First-principles data

r2SCAN+rVV10 predicts that amorphous Si–C–N–H (70 at.% Si, 13 at.% C, 5 at.% N and 12 at.% H, ρ = 2.350 g/cm³) (remark: a learned potential made the glass; this method failed its lab check; its conductivities tend to be low) has an Allen–Feldman (AF) thermal conductivity at T = 300 K of 0.692 W/(m·K) and a thermal diffusivity coefficient at 300 K of 0.383 mm²/s. r2SCAN+U gives FeTi2P3O12 (space group R-3c, No. 167) a per-atom electron population of the occupied Fe(3d) states of 6.1, a Fe 3d-band center vs. VBM (occupied states) of -5.07 eV, a per-atom electron population of the occupied Ti(3d) states of 2.0, a Ti 3d-band center vs. VBM (occupied states) of -5.19 eV, a per-atom electron population of the occupied P(3p) states of 1.0 and a P 3p-band center vs. VBM (occupied states) of -7.97 eV. r2SCAN predicts that Zn13Al16 (space group I-43m) has a plasma energy ħω_p of 5.56 eV, a root-mean-square Fermi velocity of 7.46 ×10⁵ m/s and a ρλ of 13.5 ×10⁻¹⁶ Ω m². r2SCAN predicts that Al8Cu4Tb (space group I4/mmm, No. 139) has a plasma frequency along the a axis of 4.5 eV and a plasma frequency ωp along c of 4.7 eV. HSE06 predicts that Ni2TaSe6 (space group C2/m, No. 12) has a maximum magnitude of the atomic-sphere moment μ(Ni) of 0.81 μ_B, a maximum magnitude of the atomic-sphere moment μ(Ta) of 0.23 μ_B and a maximum magnitude of the atomic-sphere moment μ(Se) of 0.15 μ_B. r2SCAN predicts that Rh6BaAs4 (space group P-6m2, No. 187) has a per-atom electron population of the occupied Ba(5p) states of 5.9, a DOS-weighted average of E − EF over occupied Ba 5p states of -13.02 eV, a per-atom electron population of the occupied Rh(4d) states of 8.3, a DOS-weighted average of E − EF over occupied Rh 4d states of -2.83 eV, a per-atom electron population of the occupied As(4s) states of 1.6 and a DOS-weighted average of E − EF over occupied As 4s states of -12.26 eV. r2SCAN gives Sn2AlY2 (space group Immm, No. 71) a Vzz at the Y nucleus of -2.42 ×10²¹ V/m², an electric field gradient asymmetry η at the yttrium nucleus of 0.49, a Vzz at the Al nucleus of 2.06 ×10²¹ V/m², an electric field gradient asymmetry η at the aluminum nucleus of 0.92, a magnitude of e²qQ/h at the Al site of 7.32 MHz and a highest pure quadrupole resonance frequency of aluminum of 1.96 MHz. r2SCAN with HSE06 band edges predicts that Ir vacancy in CaIr2P2 (space group P3221) (site 3b at 0.49 0 1/6, in the growth that favours it most) has a formation energy with the Fermi level at midgap of 1.48 eV.